{"compound": "post-spinel CaV2O4", "system": "element: V", "method": "PBEsol+U+V (U and V by linear response)", "largest moment of an atom by PBEsol+U+V [μB]": 1.51}